* orthorhombic K₂ZnTe₂ (Ibam): r2SCAN+rVV10 unit cell volume 694.4 Å³, number of atoms in the cell 20
* monoclinic WVO₄ (P2₁/c): DFT (PBE) unit cell volume 132.1 Å³, number of atoms in the cell 12
* cubic Cd₇Sn (Fm3̄m): DFT (r2SCAN) cell volume V (32 atoms) 720.3 Å³
* tetragonal strontium tungsten oxide: DFT (PBE) unit-cell volume (Z = 4) 362.4 Å³
* tetragonal Nb₂VCN₂ (I4/mmm): PET-OMat-S (machine-learned potential) cell volume V 127.8 Å³, number of atoms in the cell 12
* rhombohedral CsLaTe₂ (R3m): DFT (r2SCAN) unit cell volume (hexagonal axes) 528.9 Å³, number of formula units Z 3
* NaCa3VO6 (R-3c): PBE+U volume of the unit cell (hexagonal axes, 66 atoms) 818.4 Å³
* monoclinic ZnAl₂Se₂Te₂ (C2): DFT (PBEsol) unit cell volume (Z = 2) 376.4 Å³
* Ta3Ir3RuAl (I4/mmm): DFT (r2SCAN) cell volume V 489.0 Å³, number of atoms in the cell 32, volume per atom 15.28 Å³
* tetragonal Pd₂Cu₃Au (P4/mmm): DFT (r2SCAN) volume of the conventional unit cell (Z = 1) 81.72 Å³
* trigonal Zr₂NbVN₄ (P3m1): MACE-MPA-0 (machine-learned potential) unit cell volume 88.18 Å³, number of formula units Z 1
* tetragonal Ta₃Se₂ (I4/mmm): SCAN+rVV10 volume of the conventional unit cell 193.5 Å³, number of atoms in the cell 10
* Hf3VC2N2 (R3m): DFT (r2SCAN) volume of the conventional unit cell (hexagonal axes, Z = 3) 269.8 Å³
* rhombohedral P₄Te₃ (R3̄m): MS-B86bl conventional cell volume (hexagonal axes, 21 atoms) 464.5 Å³
* orthorhombic Sr₄MoRuO₈ (Cmmm): PET-MAD-S 1.6 (machine-learned potential) volume of the unit cell (Z = 2) 386.4 Å³
* tetragonal TaPt₉Ga₂ (P4/mmm): DFT (r2SCAN) unit cell volume (Z = 1) 182.4 Å³
* tetragonal BeCdPb₂P₄ (I4̄): PET-OMAD-S (machine-learned potential) cell volume V 372.6 Å³, number of atoms in the cell 16
* orthorhombic Ti₂VPd₃Ge₃ (Amm2): r2SCAN+SOC (remark: not the ground state; doubtful) volume of the conventional unit cell (18 atoms) 274.3 Å³, volume per atom 15.24 Å³
* trigonal TlCu₁₈In₈Ga₉O₃₆ (P3̄m1): r2SCANh unit cell volume 882.0 Å³, number of formula units Z 1
* IrAl5 (I4/mcm): TM volume of the conventional unit cell (Z = 4) 390.3 Å³
* LaH2F (P63mc): hybrid DFT (HSE06) volume of the conventional unit cell (8 atoms) 100.5 Å³, volume per atom 12.56 Å³
* YSi2 (I4/mmm): OFR2 conventional cell volume (Z = 2) 129.0 Å³, volume per atom 21.50 Å³
* tetragonal germanium(II) fluoride (P4₁2₁2): DFT-LDA unit cell volume 170.1 Å³, number of atoms in the cell 12
* triclinic C₁₃H₁₈N₂O₃Sn (P1̄): r2SCAN+rVV10 unit cell volume (Z = 2) 654.2 Å³, volume per atom 8.840 Å³